First-principles data

Task: estimate the PBEsol result for Rh₃CuNi₄ (space group P4/mmm).
Answer: lowest q = 0 optical phonon frequency ν_opt (minus sign if imaginary) 81.70 1/cm

Task: estimate the r2SCAN result for NiCu2Zn3 (space group P4/mmm).
Answer: J_s 0.019 T and spin polarization P at the Fermi energy 5 %

Task: estimate the r2SCAN result for the Hᵢ–In(Ga) pair in beta-Ga₂O₃ (space group C2/m) (remark: at or just beyond a band edge in HSE06).
Answer: transition level ε(+1/-1) measured from the VBM 3.43 eV

Task: estimate the HSE06 result for Pd₂CoAu (space group P4/mmm).
Answer: calculated VBM–CBM gap 0.00 eV

Task: estimate the r2SCAN result for Ti₃VZn₄ (space group Pmmm).
Answer: distance between nearest zinc atoms 2.72 Å, NN Ti–V separation 2.73 Å, NN Ti–Zn separation 2.75 Å and distance between nearest titanium atoms 2.78 Å

Task: estimate the PET-OMAD-S (machine-learned potential) result for the neutral V(Ba) defect in BaSrPt (space group P3m1) (27-atom supercell, elemental reference states).
Answer: E_f 2.39 eV

Q: What does r²SCAN with HSE06's shift give for amorphous Ge26Te67Se7 (remark: a learned potential made the glass)?
A: The refractive index n at λ = 1550 nm is 4.231.

Q: What does r2SCAN give for Ti₄CSb₂P (space group P-3m1)?
A: The electronic density of states near the Fermi level (within about 0.2 eV) is 0.642 states/eV per atom.

Task: estimate the r²SCAN+rVV10 result for 2H-NbSe₂.
Answer: second-order elastic constant C11 150 GPa, second-order elastic constant C12 49.9 GPa, second-order elastic constant C13 9.7 GPa, second-order elastic constant C33 47.8 GPa and second-order elastic constant C44 9.2 GPa
Experimentally, NbSe2 (P63/mmc) has a C11 of 106 GPa, a C12 of 14 GPa, a C13 of 31 GPa, a C33 of 54 GPa and a C44 of 19.5 GPa.

Task: estimate the PBEsol result for CaBe2Ge2-type GdIr₂Si₂.
Answer: a-axis resistivity at 300 K 35 micro-ohm cm and resistivity parallel to c at 300 K 120 micro-ohm cm

Q: What does r²SCAN+rVV10 give for CoPt(101) (P4/mmm) covered by Ti₆Ge₅(110) (Ibam)?
A: The W_sep is 4.13 J m-2, the minimum distance across the interface d_min is 2.43 Å and the CPD is -0.490 eV.

Task: estimate the r2SCAN result for Ba3LaIrO6 (space group R-3c).
Answer: electron density-of-states effective mass 2.0 mₑ, CB effective density of states at 300 K 7e+19 per cm³, energy difference between the first and second conduction bands 0.47 eV, hole eff. mass 4.0 mₑ, hole DOS mass m_dh 7.0 mₑ and VB effective density of states at 300 K 4.6e+20 per cm³

Q: What does r2SCAN give for Th6Mn23-type Zr₆Fe₂₃?
A: The avg. Bader vol. (Zr) is 15.6 Å3 and the avg. Bader vol. (Fe) is 13.6 Å3.

Task: estimate the r²SCAN+U result for a (1 0 0) slab of MgNiO₂ (space group I4₁/amd).
Answer: E_surf 1.12 J m-2

Task: estimate the r2SCAN result for BaMg₂O₃ (space group Immm).
Answer: calculated VBM–CBM gap 3.75 eV

Q: What does r2SCAN give for Ta₃Ga₂C (space group P4₁32)?
A: The average net Bader charge per Ta atom is 0.98 e, the average net Bader charge per Ga atom is -0.49 e and the average net Bader charge per C atom is -1.96 e.